Simulation summary

Eu2RhH7 in C2/c by DFT-r2SCAN => electron occupation of the 5d subshell per europium atom 1.4, DOS-weighted average of E − EF over occupied Eu 5d states -4.54 eV, electron occupation of the 4f subshell per europium atom 6.9, DOS-weighted average of E − EF over occupied Eu 4f states -0.26 eV, electron occupation of the 4d subshell per rhodium atom 8.2, DOS-weighted average of E − EF over occupied Rh 4d states -4.31 eV
Ir2InGa in P4/mmm by MACE-MPA-0 (machine-learned potential) => lowest zone-center optical phonon frequency (negative if imaginary) 57.25 cm-1
La2GaTe in P4/mmm by r2SCAN+rVV10 => imaginary part of the dielectric constant due to interband transitions at 0.5 eV 41, imaginary part of the dielectric constant due to interband transitions at 0.75 eV 29, imaginary part of the dielectric constant due to interband transitions at 1 eV 21, imaginary part of the dielectric constant due to interband transitions at 1.25 eV 11, imaginary part of the dielectric constant due to interband transitions at 1.5 eV 10, imaginary part of the dielectric constant due to interband transitions at 2 eV 9.8
scheelite SrWO4 in I41/a, Li on Sr's site by r2SCAN with HSE06 band edges => acceptor ionization energy (0/-) 1.12 eV, (0/-) defect level below the bottom of the conduction band 4.92 eV
HfTi3 in P63/mmc by DFT-r2SCAN => volume per atom 19 Å³/atom
Sr2Ir3CuSn4 in P-4m2 by DFT-r2SCAN => density of states at the Fermi level 0.60 per eV per atom
TaSbO4 in Pnna, electron transport by r2SCAN + SOC => Seebeck coefficient (1e+18 cm⁻³ doping, 900 K) -786 μV K⁻¹, Seebeck coefficient (1e+19 cm⁻³ doping, 900 K) -588 μV K⁻¹, Seebeck coefficient (1e+20 cm⁻³ doping, 900 K) -390 μV K⁻¹, Seebeck coefficient (1e+21 cm⁻³ doping, 900 K) -195 μV K⁻¹
SrZrPt in P4/nmm by DFT-r2SCAN => Zr quadrupolar coupling magnitude 28.4 MHz, highest NQR transition frequency for Zr 8.53 MHz
HgInPSe in R3m by r2SCAN+rVV10 => electric field gradient (EFG) Vzz at indium nuclei 7.85 ×10²¹ V/m², quadrupole asymmetry parameter for indium 0.00, In quadrupolar coupling magnitude 147 MHz, highest NQR transition frequency for In 24.4 MHz, electric field gradient (EFG) Vzz at phosphorus nuclei 0.91 ×10²¹ V/m², quadrupole asymmetry parameter for phosphorus 0.00
Sc2Mg in I4/mmm by DFT-r2SCAN => Mg quadrupolar coupling magnitude 2.11 MHz, highest NQR transition frequency for Mg 0.634 MHz
KMnGa2(PO4)3·2H2O in C2/c by r2SCAN+U => formation energy per atom -2.1 eV per atom
CsRbH2Cl4 in I422 by DFT-PBEsol (remark: without LO-TO splitting) => highest-frequency Γ mode without LO–TO splitting 1017 cm-1
C14H14AgN5O2 in P2/c by r2SCAN+rVV10 => formation energy relative to the convex hull 332 meV per atom, cohesive energy Ec 4.82 eV per atom, D_calc 1.86 g/cc
Mg3Ir2Ag in P4/mmm by r2SCAN-L => volume per atom 16 Å³/atom
BaCaMgBi2 in Cmc21 by r2SCAN+rVV10 => rms displacement of Mg along the a axis at 298 K 0.107 Å, root-mean-square displacement of magnesium atoms along b at 298 K 0.114 Å, rms thermal displacement of Mg atoms parallel to c at 298 K 0.132 Å, rms displacement of Bi along the a axis at 298 K 0.096 Å, root-mean-square displacement of bismuth atoms along b at 298 K 0.105 Å, rms thermal displacement of Bi atoms parallel to c at 298 K 0.117 Å
Tl2SrSnO6 in R3 by r2SCAN shifted to the HSE06 gap => theoretical absorption edge offset above Eg 0.57 eV, direct-transition absorption onset at α = 10 × 10⁴ cm⁻¹ 2.60 eV, α_direct at λ = 589 nm 1.8 per μm, ideal solar conversion efficiency of a 0.5 micron thick PV cell without phonon-assisted absorption 16.7 %